Computed values

Sr₂BeSi₃ in No. 156; DFT-r2SCAN; unit cell volume: 134.0 Å³; number of formula units Z: 1; volume per atom: 22.33 Å³
RhTh₂N₂ in No. 139; DFT-r2SCAN; unit cell volume (Z = 2): 167.4 Å³; volume per atom: 16.74 Å³
SnNb₂O₆ in No. 15; r2SCAN+rVV10; unit cell volume: 462.6 Å³; number of formula units Z: 4
BaGd₂MgO₅ in No. 71; DFT-r2SCAN; unit cell volume: 254.9 Å³; number of atoms in the cell: 18
YMo₄Cu₃O₁₂ in No. 204; DFT-PBEsol; unit cell volume (40 atoms): 421.4 Å³; volume per atom: 10.53 Å³
Na₃ScP₂O₈ in No. 12; DFT-r2SCAN; unit cell volume: 329.5 Å³; number of formula units Z: 2
Li2PtAl in F-43m; DFT-r2SCAN; unit cell volume (Z = 4): 217.3 Å³; volume per atom: 13.58 Å³
C24F16N2 in P21/c; r2SCAN+D3(BJ); unit cell volume (84 atoms): 985.7 Å³